Simulation summary

HSE06 hybrid DFT predicts that V3PdN in Pm-3m has a cell volume V of 58.79 Å³ and a number of atoms in the cell of 5.